Computed values

Tl2CuCl2Br2 (I4/mmm), +2% biaxial strain in the (110) plane / PBEsol+DMFT / γel: 16.478 mJ/(mol K²)
AlP (P42/mnm, tetragonal) / DFT-r2SCAN / minimum optical phonon frequency ω_min at the Γ point (imaginary modes negative): 53.47 cm^-1 / mean linear expansion coefficient α at 300 K: 2.697 ×10⁻⁶ K⁻¹ / heat capacity at constant pressure (300 K): 41.18 J/(mol K) / 298.15 K entropy: 41.66 J/(mol K) [measured: AlP (F-43m): linear thermal expansion coefficient = 4.5 10⁻⁶/K (300 K), heat capacity = 42.2 J/(mol K) (300 K); AlP (zinc blende, F-43m): standard entropy = 47 J/(mol K) (298 K)]
Ti2Fe2Ru2GaAl (P-4m2, tetragonal) / DFT-r2SCAN / energy above hull (E_hull): 80 meV per atom / cohesive energy: 5.21 eV/atom / electronic DOS g(EF): 0.28 per eV per atom / bare electronic specific heat coefficient γ: 5.36 mJ/(mol K²) / ρ_calc: 7.85 g cm⁻³
Zr3Co2Ga4 (C2/m) / DFT-r2SCAN / energy above hull (E_hull): 35 meV per atom / cohesive energy: 4.75 eV/atom / electronic DOS g(EF): 0.44 per eV per atom / bare electronic specific heat coefficient γ: 9.36 mJ/(mol K²) / ρ_calc: 7.38 g cm⁻³
Ba3Fe2InO9 (P-3m1, trigonal) / r²SCAN+U / energy above hull (E_hull): 49 meV per atom / electronic DOS g(EF): 0.18 per eV per atom / bare electronic specific heat coefficient γ: 6.5 mJ/(mol K²) / ρ_calc: 6.62 g cm⁻³
Y2VNi9 (P4/mmm, tetragonal) / DFT-r2SCAN / energy above hull (E_hull): 136 meV per atom / cohesive energy: 4.74 eV/atom / electronic DOS g(EF): 0.32 per eV per atom / bare electronic specific heat coefficient γ: 9.1 mJ/(mol K²) / ρ_calc: 8.13 g cm⁻³
RuRh8, (100) film, about 8 Å thick ({110} on the underlying cubic axes), with Au for the outermost Rh / PBEsol+DMFT / γel: 37.881 mJ/(mol K²)
PrCuIn (P-62m, hexagonal) / DFT-r2SCAN / Cv(50 K): 37.2 J/(mol K) / Cv(100 K): 61.2 J/(mol K) / Cv(200 K): 71.1 J/(mol K) / Cv(298 K): 73.2 J/(mol K) / Cv(600 K): 74.4 J/(mol K) / Cv(1000 K): 74.7 J/(mol K)
MgCdSe2 (P-4m2, tetragonal) / PET-OMAD-S (machine-learned potential) / mean linear expansion coefficient α at 300 K: 4.763 ×10⁻⁶ K⁻¹ / Grüneisen parameter at 300 K: 0.482 / heat capacity at constant pressure (300 K): 94.52 J/(mol K) / 298.15 K entropy: 156.08 J/(mol K)
SrPdCuSb2 (P4/nmm, tetragonal) / DFT-r2SCAN / energy above hull (E_hull): 10 meV per atom / cohesive energy: 3.65 eV/atom / electronic DOS g(EF): 0.34 per eV per atom / bare electronic specific heat coefficient γ: 4.05 mJ/(mol K²) / ρ_calc: 7.23 g cm⁻³ / heat of formation with spin-orbit effects included: -0.666 eV/atom
Zr3Tc (Immm, orthorhombic) / r²SCAN, harmonic, at constant volume / r2SCAN harmonic phonon heat capacity at 298 K: 95.6 J/(mol K)
FeCo4 (I4/m, tetragonal) / r²SCAN, quasi-harmonic to first order, at constant pressure, with the electrons' part, if any / r2SCAN-calculated heat capacity Cp at 300 K: 117.5 J/(mol K)
La2RuAg (Amm2, orthorhombic) / DFT-r2SCAN / energy above hull (E_hull): 31 meV per atom / cohesive energy: 4.52 eV/atom / electronic DOS g(EF): 0.49 per eV per atom / bare electronic specific heat coefficient γ: 4.64 mJ/(mol K²) / ρ_calc: 7.68 g cm⁻³
Hf6Co5 (Immm) / DFT-r2SCAN / energy above hull (E_hull): 98 meV per atom / cohesive energy: 5.90 eV/atom / electronic DOS g(EF): 0.50 per eV per atom / bare electronic specific heat coefficient γ: 13.0 mJ/(mol K²) / ρ_calc: 12.27 g cm⁻³ / heat of formation with spin-orbit effects included: -0.286 eV/atom
LiBaRh2As2 (P-3m1, trigonal) / DFT-r2SCAN / energy above hull (E_hull): 1 meV per atom / cohesive energy: 4.25 eV/atom / electronic DOS g(EF): 0.44 per eV per atom / bare electronic specific heat coefficient γ: 6.18 mJ/(mol K²) / ρ_calc: 7.09 g cm⁻³
ScFeIn (I4mm, tetragonal) / PBEsol+DMFT / γel: 6.339 mJ/(mol K²)